First-principles data

| crystal | symmetry | system | theory | remark | result | experimental value |
|---|---|---|---|---|---|---|
| MnSb2Te4 (manganese antimony telluride) | C2/m | (001) surface, terminated by Te over Sb, Te and Mn, from the bulk band edges | HSE | - | surface electron affinity 3.95 eV | - |
| WAl2O6 | P-31m | temp. 300 K | r²SCAN | - | median free path (heat carriers) 66 nm; median speed (heat carriers) 4.4 km/s; median lifetime (heat carriers) 13 ps | - |
| SrZrO3 | P63/mmc | - | r²SCAN | - | density 4.81 g/cm³ | SrZrO3 (Pnma): density 5.45 g/cm³ |
| CdK2O2 | Pbcn | - | HSE | - | electronic permittivity 3.12; refractive index 1.77; birefringence 0.180; reflectance below the gap 0.077; electronic polarisability 9.43 Å³ per formula unit | - |
| RhCrCaP2 | I-4m2 | - | r²SCAN | - | plasma frequency 2.16 eV; rms Fermi velocity 2.67 ×10⁵ m/s; resistivity times mean free path 31.0 ×10⁻¹⁶ Ω m²; lowest plasma frequency 1.66 eV; highest plasma frequency 2.37 eV; resistivity times mean free path along best axis 24.8 ×10⁻¹⁶ Ω m² | - |
| Ti3Ge | I-4 | - | r²SCAN | - | width of the hyperbolic range of photon energy 0.00 eV; chroma C* 3; lightness L* 76; redness a* 0.00; yellowness b* 3; least plasma energy over polarisations 1.25 eV | - |
| GaSb/In0.625Al0.375P0.375Sb0.625, coherently strained to (001)-oriented GaSb | - | - | HSE06 + SOC | - | hole barrier from the first layer into the second 0.384 eV; calculated first layer's gap 0.589 eV; calculated second layer's gap 0.955 eV | - |
| Ge4SiS6 | Cc | negative charge carriers (e⁻) | HSE06 + SOC | - | Seebeck coefficient at 600 K (doping 1e+18 per cm³) -654 μV/K; Seebeck coefficient at 600 K (doping 1e+19 per cm³) -456 μV/K; Seebeck coefficient at 600 K (doping 1e+20 per cm³) -261 μV/K; Seebeck coefficient at 600 K (doping 1e+21 per cm³) -91 μV/K | - |
| Rh4CoTi5 | P4/mmm | - | r²SCAN | metallic, and in good metals electrons carry most of the heat | bulk over shear modulus 2.88; longitudinal sound speed 5.76 km/s; transverse sound speed 2.81 km/s; mean sound speed 3.15 km/s; Debye temperature 385 K; minimum lattice thermal conductivity 1.1 W/(m K) | - |
| Ga2Ru2LaC | P4/mmm | - | r²SCAN | - | colour CIELAB (L*) 74; colour CIELAB (a*) -2; colour CIELAB (b*) 5 | - |
| Cu3Li | I4/mmm | - | r²SCAN | - | magnetic moment 0.00 μB/atom | - |
| Ga2Sr3O6 | I4/mmm | substitutional Sm impurity at the Sr site, Wyckoff position 2a at (0, 0, 0), chemical potentials most favourable to the defect | r2SCAN with HSE06 band edges | - | formation energy with Fermi level in mid gap -1.26 eV | - |
| HfZr2FeRh2Al3 | Amm2 | - | r²SCAN | - | bulk modulus 145 GPa | - |
| InCaAs | P4/nmm | - | r2SCAN+rVV10 | - | interband ε2 (3 eV) 7.6; interband ε2 (5 eV) 7.9 | - |
| V2FeNi6 | C2/m | - | r2SCAN + SOC | - | orbital moments (spins along b, V) -0.005 μB | - |
| Rb2SiAs2 | Ibam | - | r2SCAN+rVV10 | - | energy above hull 0.0 meV/atom; cohesive energy 3.10 eV/atom; density 3.66 g/cm³ | - |